Computed values

BaNi2HfO6 in C2/m, No. 12 by r2SCAN+U => density 6.69 g/cm³, energy above competing phases 99 meV/atom
beta-K2Hg3Ge2S8 by r²SCAN (remark: signs depend on the cell's orientation) => second-harmonic coefficient (d16) -12.8 pm/V, second-harmonic coefficient (d23) 7.79 pm/V, second-harmonic coefficient (d14) -3.19 pm/V, second-harmonic coefficient (d22) -1.05 pm/V